Computed values

| compound | symmetry | system | functional | remark | result |
|---|---|---|---|---|---|
| BaClNO₃ | Pnma | O vacancy, position 8d, fractional coordinates 0.07, 0.55, 0.35, host decomposition products as chemical reservoirs | r2SCAN with HSE06 band edges | further charges may be stable | ΔEf(q = +2) with the Fermi energy at the VBM -0.72 eV; ΔEf(q = +1) with the Fermi energy at the VBM -0.29 eV; ΔEf(q = 0) with the Fermi energy at the VBM 1.02 eV |
| Ba₂O₅Y₂ | C2/m | F on the O site, Wyckoff 2a (0, 0, 0), at the chemical potential limit that most favors the defect | r2SCAN with HSE06 band edges | further charges may be stable | ΔEf(q = +1) with the Fermi energy at the VBM -3.20 eV; ΔEf(q = 0) with the Fermi energy at the VBM 1.12 eV |
| sillenite-type Bi₁₂O₂₀Si | - | Bi vacancy, Δμ at the growth limit of lowest defect ΔHf | r2SCAN with HSE06 band edges | - | ΔEf(q = +3) with the Fermi energy at the VBM 2.36 eV; ΔEf(q = +2) with the Fermi energy at the VBM 2.17 eV; ΔEf(q = +1) with the Fermi energy at the VBM 2.74 eV; ΔEf(q = 0) with the Fermi energy at the VBM 4.08 eV; ΔEf(q = -1) with the Fermi energy at the VBM 5.41 eV; ΔEf(q = -3) with the Fermi energy at the VBM 7.28 eV |
| F₂OTe | P2₁ | F-on-O antisite, Wyckoff 2a (0.2, 0.54, 0.94), at the chemical potential limit that most favors the defect | r2SCAN+rVV10 with HSE06 band edges | further charges may be stable | ΔEf(q = -1) with the Fermi energy at the VBM 4.92 eV |
| B20 RuSi | - | Sb on the Si site, Δμ at the growth limit of lowest defect ΔHf | r2SCAN with HSE06 band edges | further charges may be stable | ΔEf(q = +1) with the Fermi energy at the VBM 1.12 eV; ΔEf(q = 0) with the Fermi energy at the VBM 1.77 eV |
| matlockite-type BiClO | - | vanadium on the Bi site, Δμ at the growth limit of lowest defect ΔHf | r2SCAN+rVV10 with HSE06 band edges | - | ΔEf(q = 0) with the Fermi energy at the VBM 1.34 eV; ΔEf(q = -1) with the Fermi energy at the VBM 4.54 eV |
| In₂MgS₄ | Fd-3m | S vacancy, Δμ at the growth limit of lowest defect ΔHf | r2SCAN with HSE06 band edges | further charges may be stable | ΔEf(q = +2) with the Fermi energy at the VBM -1.87 eV; ΔEf(q = 0) with the Fermi energy at the VBM 2.06 eV |
| parawollastonite (CaO₃Si) | - | P on the Si site, 4e site at (0.23, 0.16, 0.91), most favorable growth conditions for the defect | r2SCAN with HSE06 band edges | - | ΔEf(q = +1) with the Fermi energy at the VBM -3.20 eV; ΔEf(q = -1) with the Fermi energy at the VBM 7.12 eV |
| O₁₂Y₄Zr₃ | P-1 | Hf on the Y site, Wyckoff position 2i (0.39, 0.7, 0.87), at the chemical potential limit that most favours the defect | r2SCAN with HSE06 band edges | further charges may be stable | ΔEf(q = +1) with the Fermi energy at the VBM -4.31 eV |
| Rh2O3 | Pbcn | interstitial Rh, in the growth that favours it most | r2SCAN with HSE06 band edges | - | ΔEf(q = +1) with the Fermi energy at the VBM 4.79 eV; ΔEf(q = 0) with the Fermi energy at the VBM 6.60 eV; ΔEf(q = -1) with the Fermi energy at the VBM 9.20 eV |
| In₃Ru | P4₂/mnm | Ge on the In site, 4c position, (x, y, z) = (0, 0.5, 0), growth chemical potentials minimizing the defect's E_form | r2SCAN with HSE06 band edges | further charges may be stable | ΔEf(q = +1) with the Fermi energy at the VBM -0.10 eV; ΔEf(q = 0) with the Fermi energy at the VBM 0.46 eV |
| ZrOS | P213 | interstitial Zr, in the growth that favours it most | r2SCAN with HSE06 band edges | - | ΔEf(q = -2) with the Fermi energy at the VBM 14.30 eV; ΔEf(q = -3) with the Fermi energy at the VBM 18.14 eV |